Simulation summary

Crystal, Space group, Method, Result
CoLi₂F₅, C2/c, r2SCAN+U shifted to the HSE06 gap, n at 589 nm along the indicatrix axis 13° from the crystallographic c axis 1.50; refractive index for 589 nm light polarised parallel to the b-axis 1.56; RI at 589 nm (vibration direction 35° from a) 1.61
La2BiO5, C2, r2SCAN shifted to the HSE06 gap, RI at 589 nm (vibration direction 30° from a) 2.22; refractive index n for 589 nm light polarised nearly perpendicular to (010) 2.25; n at 589 nm along the indicatrix axis 35° from the crystallographic c axis 2.25
LiAg3F4, Pmn21, r2SCAN shifted to the HSE06 gap, real part of the refractive index for E ∥ a at 589 nm 1.85; refractive index for 589 nm light polarised parallel to the b-axis 1.76; RI at 589 nm (along c) 1.83
OsCs₅O₆, C2/m, r2SCAN shifted to the HSE06 gap, refractive index n for 589 nm light polarised nearly perpendicular to (010) 2.00; RI at 589 nm (vibration direction 10° from a) 2.16; n(589 nm) nearly ⊥ ab 2.27
MnLi₄SbO₆, C2, r2SCAN+U shifted to the HSE06 gap, n at 589 nm along the indicatrix axis 35° from the crystallographic c axis 1.85; refractive index n for 589 nm light polarised nearly perpendicular to (010) 1.89; RI at 589 nm (vibration direction 17° from a) 2.00
PdPbF₅, C2/c, r2SCAN shifted to the HSE06 gap, "refractive index for 589 nm light polarised parallel to the b-axis 1.87; n (λ = 589 nm, E nearly ⊥ bc) 1.89; n at 589 nm along the indicatrix axis 3° from the crystallographic c axis 2.78"
C4H32N2O20P4Zn, P-1, r2SCAN+rVV10 shifted to the HSE06 gap, RI at 589 nm (vibration direction 34° from a) 1.54; n at 589 nm along the indicatrix axis 29° from the crystallographic c axis 1.54; refractive index n at 13° from [010] (λ = 589 nm) 1.58
CeLi₂F₆, P3̄1m, r2SCAN shifted to the HSE06 gap, index of refraction at 589 nm for light polarized perpendicular to the c-axis 1.59; RI at 589 nm (along c) 1.61